Simulation summary

orthorhombic FeIr2 (Cmcm) by r²SCAN => bulk resistivity times mean free path along the axis where the product is largest 14.6 ×10⁻¹⁶ Ω m²
tetragonal RhPd6Au (P4/mmm) by r²SCAN => average atomic basin volume of rhodium from Bader analysis 14.7 Å³, average atomic basin volume of palladium from Bader analysis 14.9 Å³, average atomic basin volume of gold from Bader analysis 17.3 Å³
orthorhombic Ce4RuPt3 (Pmm2) by r²SCAN => Ru local moment -0.07 Bohr magnetons
tetragonal LaTiSi (P4/nmm) by PET-OMAD-S (machine-learned potential) => lowest zone-center optical phonon frequency (negative if imaginary) 58.91 cm^-1
monoclinic KCeAgSe3 (P21/m) by r2SCAN+rVV10 => shortest Ag–Se distance 2.63 Å, shortest Ce–Se distance 2.80 Å, shortest K–Se distance 3.34 Å
film of Cmcm CaSO4(001) on P63mc ZnO(10-10) by r2SCAN+rVV10 => work of interfacial separation 0.616 J/m^2, shortest interatomic distance across the interface 2.04 Å, potential step due to the interface dipole -0.287 eV
Zr2V2CN (P2/m) by PBEsol => bulk modulus K 182 GPa
Ti7WRu6 (R-3) by r²SCAN => bulk modulus K 225 GPa
monoclinic AgIrS2 (P2/c) by r²SCAN => EFG Vzz (Ag) -19.9 ×10²¹ V/m², asymmetry parameter of the electric field gradient at Ag 0.12, EFG Vzz (S) 1.06 ×10²¹ V/m², asymmetry parameter of the electric field gradient at S 0.75, S NQCC (absolute value) 1.79 MHz, highest ν_NQR(S) 0.975 MHz
hexagonal CaGa2As2 (P63/mmc), p-type transport by r2SCAN + SOC (remark: The undoped crystal's own electrons and holes change the coefficient by 10 μV/K or more up to 10¹⁸ per cm³ at 600 K and up to 10¹⁹ at 900 K, and the second set's often at heavier doping and lower temperature too. Those values hang on the gap, and on giving electrons and holes the same relaxation time. r2SCAN usually makes a gap too narrow. HSE06 gives these bands a gap of 0.47 eV) => largest ratio of power factor to scattering time at 600 K 5.8 ×10¹⁰ W/(m K² s), largest ratio of power factor to scattering time at 900 K 9.7 ×10¹⁰ W/(m K² s)
amorphous Se56Sb27Ge17 by r2SCAN+rVV10 (remark: a learned potential made the glass) => high-frequency dielectric constant 10.5, relative permittivity εr (static) 22.8
monoclinic C10H10Br2O2 (Cc) by r2SCAN+rVV10 => linear pressure coefficient of Eg -130 meV/GPa, calculated band-gap deformation potential dE_g/d ln V 1.46 eV, calculated derivative of the smallest direct gap with respect to ln V 1.46 eV, bulk modulus 11.2 GPa
rhombohedral HgCd4SSe4 (R3m) by PET-OMAD-S (machine-learned potential) => elastic stiffness c44 12.35 GPa, Poisson's ratio νH in the Hill approximation 0.374, polycrystalline longitudinal sound velocity 3.455 km s⁻¹, shear sound speed (polycrystalline) 1.550 km s⁻¹, elastic Debye temperature θD 172.3 K
monoclinic In4AlAs5 (C2), (11-2)-oriented surface by r²SCAN => E_surf 0.62 J/m^2
Cr2Al (P-3m1), spins 120° spiral by LDA => volume 11.7 A^3/atom
orthorhombic lanthanum gallate (Pnma), (011)-oriented surface, terminated by a half layer of O over a half layer of Ga, a half layer of O and LaO, from the bulk band edges by r²SCAN => surface IP 6.85 eV